When tetragonal Mg2SnSiN4 in I-42m, No. 121 is calculated with LAK, the unit cell volume is 194.9 Å³, the number of formula units Z is 2 and the volume per atom is 12.18 Å³.
We ran DFT-PBEsol on tetragonal Cu2ZnGeTe4 in I-4, No. 82 and found that its unit cell volume (Z = 2) is 425.1 Å³.